DFT results

LDA predicts that Hg4Se3Te in R3m (+2.4% biaxial strain in the (11-20) plane) has a lowest zone-centre optic mode frequency (negative when imaginary) of 19.17 cm⁻¹. PBEsol gives Cd<sub>3</sub>ZnSTe<sub>3</sub> in R3m ((11-20) in-plane biaxial strain of +3%) a lowest zone-centre optic mode frequency (negative when imaginary) of 25.98 cm⁻¹. rVV10 predicts that 2H-WSe<sub>2</sub> in P6<sub>3</sub>/mmc has a lowest zone-centre optic mode frequency (negative when imaginary) of 20.59 cm⁻¹. r2SCAN+D3(BJ) gives Hf<sub>2</sub>TiO<sub>6</sub> in P-3m1 a lowest zone-centre optic mode frequency (negative when imaginary) of -222.5 cm⁻¹.